{"formula": "Ag₂BiO₃", "sg": "No. 34", "xc": "DFT-r2SCAN", "vibrational frequency with the highest IR intensity [1/cm]": 269, "infrared intensity I_IR of the strongest IR-active phonon [km/mol]": 1062, "ΣI_IR [km/mol]": 4028, "max. polar LO freq. [1/cm]": 516}